orthorhombic silicon diselenide(110) (terminated by Se over Se and 2 Si) was studied in r2SCAN+rVV10, where its theoretical band gap at the surface equals 2.01 eV.
The (010) surface of CsNS2O4F2 [P21/c] (ending in O over O and SO2) was studied in DFT (r2SCAN), where its theoretical band gap at the surface equals 6.56 eV.
Within r2SCAN+rVV10, triclinic C10H15CaNO9P2(010) [P-1, triclinic] (terminated by H over O, 3 H, H2O2, H, C2H and CaC4HO4) is found to have a theoretical band gap at the surface of 3.33 eV.
Within DFT (r2SCAN), the (110) surface of Y2Ru2O7 [Fd-3m] (ending in half a plane of YRu over 2 O) is found to have a theoretical band gap at the surface of 0.13 eV.
The (010) surface of Na2Cu2ZrS4 [C2/m] (ending in Na2Cu2ZrS4 over Na2Cu2ZrS4) was studied in DFT (r2SCAN), where its theoretical band gap at the surface equals 0.11 eV.
Within DFT (r2SCAN), the (001) surface of YAlO3 [Pnma] (ending in 2 O over O) is found to have a theoretical band gap at the surface of 4.12 eV.
cubic barium nickel tungstate(111) [Fm-3m, cubic] (terminated by a half-occupied layer of Ni over BaO3) was studied in r2SCAN+U, where its theoretical band gap at the surface equals 2.39 eV.
monoclinic C6H5Br3Se(010) [C2/c, monoclinic] (terminated by a half-occupied layer of Br over 2 Se) was studied in r2SCAN+rVV10, where its theoretical band gap at the surface equals 1.68 eV.
hexagonal GST124(10-14) (terminated by a half-occupied layer of Ge over Te) was studied in r2SCAN+rVV10, where its theoretical band gap at the surface equals 0.33 eV.
Within r2SCAN+rVV10, monoclinic Cs2Ge2Se5(010) [C2/c, monoclinic] (terminated by Se over 2 Se) is found to have a theoretical band gap at the surface of 1.92 eV.
type-I clathrate silicon(211) [Pm-3n, cubic] (terminated by a half-occupied layer of Si over Si, Si, 3 Si and 2 Si) was studied in DFT (r2SCAN), where its theoretical band gap at the surface equals 0.00 eV.
The (11-20) surface of YCuZnAs2 [P3m1] (ending in YCuZnAs2 over YCuZnAs2) was studied in DFT (r2SCAN), where its theoretical band gap at the surface equals 0.20 eV.
Within r2SCAN+rVV10, orthorhombic lead selenide(001) [Cmcm, orthorhombic] (terminated by PbSe over PbSe) is found to have a theoretical band gap at the surface of 1.16 eV.
Within DFT (r2SCAN), the (110) surface of SrS [Pm-3m] (ending in SrS over SrS) is found to have a theoretical band gap at the surface of 1.84 eV.
monoclinic Sn4(C2O4)(PO4)2(010) [P21/c, monoclinic] (terminated by O (out of CO) over Sn, O (out of SnO), O, P, O, Sn (out of SnO), C (out of CO), 4 O, CO, Sn, SnO, O, O, P, P, O, O, SnO, Sn, CO and 4 O) was studied in DFT (r2SCAN), where its theoretical band gap at the surface equals 2.43 eV.
monoclinic SrGe2F6(001) [C2/m, monoclinic] (terminated by Ge over F) was studied in r2SCAN+rVV10, where its theoretical band gap at the surface equals 4.19 eV.